With r2SCAN, we obtain for Ba₃IrN₃ [P6₃/m] a total magnetic moment per atom of 0.00 Bohr magnetons per atom.

With HSE06, we obtain for Ag vacancy in CaAcAgTe3 [P21/m] (remark: further charges may be stable) a (0/1-) thermodynamic transition level above the valence band edge of 0.04 eV and a (0/1-) thermodynamic transition level below the conduction band edge of 1.44 eV.

Calculations on BaMgPtGa₂ [Imm2] with r2SCAN yield a plasma energy of 4.19 eV, an RMS Fermi velocity of 6.17 ×10⁵ m/s, a resistivity–mean free path product (ρλ) of 18.7 ×10⁻¹⁶ Ω m², a minimum plasma energy ħω_p of 3.78 eV, a maximum plasma frequency of 4.58 eV and a ρλ along the most favorable axis of 16.9 ×10⁻¹⁶ Ω m².

With PBEsol, we obtain for KHg₂InSe₄ [I222] a softest optical mode frequency at q = 0 (negative if unstable) of 34.34 cm⁻¹, a ⟨ε∞⟩ of 7.013 and a mean long-wavelength refractive index of 2.648.

Calculations on the crystalline NbTiC₂/a-Al₂O₃ interface with r2SCAN (remark: a learned potential made the glass) yield a separated-electrode WF of 3.638 eV and an ideal work of separation with unrelaxed surfaces of 1.161 J m⁻².

With HSEsol, we obtain for half-Heusler DyPdBi (remark: not the ground state) a softest optical mode frequency at q = 0 (negative if unstable) of 125.2 cm⁻¹.

With r2SCAN+rVV10, we obtain for Y6CuBr10 [P-1] a minimum yttrium–copper bond distance d_min of 2.65 Å and a minimum yttrium–bromine bond distance d_min of 2.80 Å.

Calculations on Y₃NiPt₂Zn₃ [P-62m] with PBEsol + SOC yield a resistivity at room temperature with current parallel to a of 78 μΩ·cm and a resistivity ρc at room temperature of 32 μΩ·cm.

With HSE06, we obtain for SnGeSi₆ [Pmm2] (P = 2 GPa) (remark: without LO-TO splitting) a highest Γ-point phonon frequency of 506 cm⁻¹.

Calculations on CsScS₂ (11-20) [R3m] (slab thickness = 17.2 Å) with r2SCAN+rVV10+SOC yield a surface energy of 0.56 J m⁻².

Calculations on PrReOsSi₂ [I-4m2] with r2SCAN yield a volume per atom of 17.8 A^3/atom.

Calculations on SiO₂ [I4₁/amd] with HSE06 yield a calculated band-gap energy of 7.47 eV. Experimentally, SiO2 (phase not stated) has a band gap of 9.0 eV (300 K).

Calculations on CeAc₃N₄ [Pmn2₁] with r2SCAN yield an average QTAIM charge of Ce of 1.79 e, an average QTAIM charge of Ac of 1.91 e and an average QTAIM charge of N of -1.88 e.

With r2SCAN, we obtain for TlBa₂Hg₂V₃O₁₂ [I4₁/acd] a mass per unit volume of 6.50 g/cm³, a signed distance to the hull of all other phases (positive above) of 39 meV per atom and an E_coh per atom of 5.01 eV/atom.

Calculations on Si(110)/Lu₂WO₆(001) with r2SCAN+rVV10 with HSE06 band edges yield a valence-band edge of Si above that of Lu₂WO₆ of 3.77 eV and a conduction-band edge of Si above that of Lu₂WO₆ of 0.144 eV.

With HSE06, we obtain for Na₂VO(SO₄)₂ [P2₁2₁2₁] a largest unsigned sphere-projected magnetic moment among vanadium sites of 0.73 μB and a largest unsigned sphere-projected magnetic moment among oxygen sites of 0.12 μB.

Calculations on KTbS₂ [R-3m] (at T = 300 K) with r2SCAN+rVV10 yield a frequency below which phonons contribute 50% of κL of 65 cm⁻¹ and a frequency below which phonons contribute 90% of κL of 126 cm⁻¹.

Calculations on Fr₂LiAl₃F₁₂ [R-3m] with r2SCAN yield a volume per atom of 13.9 A^3/atom.

Calculations on the Bi₂SiO₅(100)/PtP₂(110) interface with r2SCAN+rVV10 yield an ideal work of separation (W_sep) of 1.91 J m⁻² and a shortest film–substrate distance of 1.54 Å.

With r2SCAN, we obtain for MgCdZn₂S₄ [I-42m] a refractive index for light polarized perpendicular to the c axis of 2.231 and a refractive index for light polarized along the c axis of 2.227.

Calculations on SrPdZnAl₂ [I4mm] with HSEsol yield a volume per atom of 20.1 A^3/atom.

With mBEEF, we obtain for LuTeSe₂O [P4/nmm] a D(E) averaged from about 0.2 eV below to about 0.2 eV above EF of 0.138 states/eV per atom.

Calculations on TiPdP [P-62m] with r2SCAN yield a wavelength of the reflectance dip of 700 nm and a reflectivity at the dip of 48 %.

With r2SCAN, we obtain for ScZrN2 [P4/mmm] a modulus of rigidity of 179 GPa and a tensile modulus of 431 GPa.

Calculations on amorphous Zr45Hf34Y21 oxynitride with 8% N with r2SCAN+rVV10 (remark: a learned potential made the glass; this method failed its lab check; its conductivities tend to be low) yield a kAF (T = 600 K) of 1.05 W/(m K).

With r2SCAN, we obtain for Sr₂Tc₂Ge₂N [C2/m] an unscreened free-carrier plasma energy ħω_p of 2.90 eV, a minimum unscreened plasma energy over polarizations of 1.92 eV, a lowest bulk plasmon energy of 14.05 eV, a solar absorptance at zero transmittance of 53 %, a visible transmittance T_vis at a film thickness of 10 nm of 32 % and a bandwidth of hyperbolic dispersion of 0.00 eV.

With r2SCAN, we obtain for PbBiO₂Br [Cmcm] a minimum bismuth–oxygen bond distance d_min of 2.23 Å, a minimum lead–oxygen bond distance d_min of 2.45 Å and a minimum lead–bromine bond distance d_min of 3.39 Å.

With r2SCAN+rVV10, we obtain for amorphous Ga50In43Zn7 oxide (remark: a learned potential made the glass) a dens. of 6.03 g/cm³.

With r2SCAN + SOC, we obtain for hole carriers in Y₂Se₂S [Cmcm] (remark: The undoped crystal's own electrons and holes change the coefficient by 10 μV/K or more up to 10¹⁸ per cm³ at 900 K, and the second set's often at heavier doping and lower temperature too. Those values hang on the gap, and on giving electrons and holes the same relaxation time. r2SCAN usually makes a gap too narrow. HSE06 gives these bands a gap of 1.27 eV) a maximum power factor per unit relaxation time (PF/τ) at room temperature of 3.6 ×10¹⁰ W/(m K² s), a maximum power factor per unit relaxation time (PF/τ) at 600 K of 10 ×10¹⁰ W/(m K² s) and a maximum power factor per unit relaxation time (PF/τ) at 900 K of 18 ×10¹⁰ W/(m K² s).

With r2SCAN, we obtain for Mn₂RhPt₅ [Pbam] a Mn spin moment magnitude (with SOC) of 3.99 μB, a Rh spin moment magnitude (with SOC) of 0.14 μB and a spin contribution to the total magnetic moment with SOC of 8.66 μB per formula unit.

Calculations on the 2D heterostructure PtS₂/HfSe₂ with r2SCAN+rVV10 yield an E_bind of 14.4 meV Å⁻², a d_int of 3.38 Å and an interface dipole of 0.0162 eV.

With r2SCAN, we obtain for ScCo₂Sn₂ [Pmmn] an average atomic basin volume of scandium from Bader analysis of 11.0 Å^3, an average atomic basin volume of cobalt from Bader analysis of 16.0 Å^3 and an average atomic basin volume of tin from Bader analysis of 22.5 Å^3.